DFT results

Lu3O4Br (Cmcm) by DFT (r2SCAN) → a-axis hole effective mass 2.2 m_e, effective mass of holes in the c direction 3.6 m_e, b-axis hole effective mass 5.0 m_e
MgRh2Ga2 (P4/mbm) by DFT (r2SCAN) → ωp 4.97 eV, r.m.s. Fermi speed 7.36 ×10⁵ m/s, ρλ 15.1 ×10⁻¹⁶ Ω m², plasma frequency along the direction where it is lowest 4.76 eV, plasma frequency along the direction where it is highest 5.07 eV, ρλ product along the best axis 14.9 ×10⁻¹⁶ Ω m²
InMg3Sc4 (I4/mmm) by DFT (r2SCAN) → worst-axis ρ0λ 28.8 ×10⁻¹⁶ Ω m²
InGaO3(0001) grown on K2PdCl6(111) by r²SCAN+rVV10 with HSE06 band edges → valence band offset of InGaO3 with respect to K2PdCl6 0.543 eV, conduction band offset of InGaO3 with respect to K2PdCl6 1.70 eV
PtSiS (Pca21) by hybrid DFT (HSE06) → theoretical smallest valence-to-conduction band gap at the same k-point 2.321 eV
Pd9CaBa2 (R-3m) by DFT (r2SCAN) → magnetic moment per atom 0.05 Bohr magnetons per atom
ZnGaInO4 (P2/m), N(O)-Ga(Zn), an ordered alloy by PBE0 (remark: Ga_Zn–N_O(+4) may not be converged; the host may rearrange around N_O(+3); N_O(+3) may not be converged) → E_bind for Ga(Zn)^+ + N(O)^3+ → (Ga(Zn)-N(O))^4+ (energy released on pairing) -1.27 eV
AgRh2Zr2 (P4/mbm) by DFT (r2SCAN) → avg. Bader vol. (Zr) 13.7 Å3, avg. Bader vol. (Rh) 21.2 Å3, avg. Bader vol. (Ag) 20.9 Å3
ordered ZnTe0.5Se0.5 (Cm), electrons by HSE06 + spin-orbit coupling → peak relaxation-time-normalized power factor at room temperature 1.4 ×10¹⁰ W/(m K² s), peak relaxation-time-normalized power factor at 600 K 4.0 ×10¹⁰ W/(m K² s), peak relaxation-time-normalized power factor at 900 K 11 ×10¹⁰ W/(m K² s)
GeNb2O6 (C2/c) by DFT (r2SCAN) → energy above hull (E_hull) 23 meV per atom, crystal binding energy relative to isolated atoms 6.28 eV atom⁻¹, ρ_calc 5.17 g/cm3
HfGe2(001)/Y2BiO2(101) by r²SCAN+rVV10 → ideal work of separation 1.36 J/m^2, minimum interfacial distance 2.02 Å, contact potential difference (CPD) 2.22 eV
C14H20FNOS (P21) by r²SCAN+rVV10 → elastic constant C46 0.8 GPa
In3Pd2Co4Zr2Li(1 0 0) slab (Immm) by DFT (r2SCAN) → E_vac − EF 4.19 eV
Sn(100)/Ag3Sn(001) by r²SCAN+rVV10 → ideal work of separation 1.14 J/m^2, minimum interfacial distance 2.86 Å, contact potential difference (CPD) -0.293 eV
amorphous Zr48Ta42Hf10 oxide by r²SCAN+rVV10 (remark: a learned potential made the glass) → Cahill-Watson-Pohl minimum thermal conductivity at room temperature 0.94 W/mK, high-temperature minimum thermal conductivity (Cahill model) 1.0 W/mK, longitudinal sound speed cL 4.95 km/s, transverse elastic wave velocity 2.58 km/s
NiTiSi3 (Cmmm), on the lattice of ZrNiSi3 by BEEF-vdW → density of electronic states g(E) within roughly 0.2 eV on either side of the Fermi level 0.322 states/eV per atom
Ag5W3V10Ti2(0 0 1) slab (P4/mmm) by DFT (PBEsol) → surface energy σ 1.11 J/m^2
amorphous Hf–Ta–O (15.7 at.% Hf, 15.1 at.% Ta and 69.2 at.% O) by r²SCAN+rVV10 (remark: a learned potential made the glass) → dielectric constant (electronic part) 4.43, static dielectric constant κ 19.2
Pt5HfAs (P4/mmm) by DFT (r2SCAN) → As NQCC (absolute value) 29.1 MHz, highest NQR transition frequency for As 14.6 MHz
CdRb2GeTe4(0 1 1) slab (Fddd) by r²SCAN+rVV10 → surface IP 4.40 eV
NaGeSb (R3m) by DFT (PBEsol) → lowest optical-branch frequency at the BZ center (negative for an imaginary mode) 94.28 1/cm
MgZn2O3 (Immm) by DFT (r2SCAN) → relative total energy (Imm2 phase taken as zero) 18.99 meV per atom
InRh2Ca2 (Immm) by DFT (r2SCAN) → elastic constant C44 19.3 GPa, elastic constant C55 37.5 GPa, elastic constant C66 40.2 GPa
amorphous Si69Mg31 oxynitride with 25% N by r²SCAN+rVV10 (remark: a learned potential made the glass) → constant-volume specific heat (harmonic approximation, 500 K) 0.998 J/g·K, constant-volume specific heat (harmonic approximation, 600 K) 1.06 J/g·K